Simulation summary

LiPbP₃O₉ in P1̄ by DFT (r2SCAN) => shear elastic modulus 27.0 GPa, modulus of elasticity 68.1 GPa, Poisson ratio 0.26, density 4.21 g/cc, bulk modulus B 42.2 GPa, AU 1.9
BaCuTe₂S₄ in I4̄2m by DFT (r2SCAN) => density 4.94 g/cc